First-principles data

CuGeSiP$_{3}$ (No. 8), evaluated at temperature T = 300 K / r²SCAN / cubic forces at classical thermal displacements percent of harmonic 16 / four phonon percent of heat carrying phonons scattering 6 / tunnelling percent of conductivity 0.00
AuAlTe (No. 12), evaluated at temperature T = 600 K / r2SCAN+rVV10 / cubic forces at classical thermal displacements percent of harmonic 28 / four phonon percent of heat carrying phonons scattering 16 / tunnelling percent of conductivity 5
BaCaMgAs$_{2}$ (No. 36), evaluated at temperature T = 600 K / r2SCAN+rVV10 / cubic forces at classical thermal displacements percent of harmonic 25 / four phonon percent of heat carrying phonons scattering 12 / tunnelling percent of conductivity 11
ordered Sn$_{0.75}$Ge$_{0.25}$O$_{2}$ (No. 71), evaluated at temperature T = 300 K / r²SCAN / cubic forces at classical thermal displacements percent of harmonic 13 / four phonon percent of heat carrying phonons scattering 3 / tunnelling percent of conductivity 1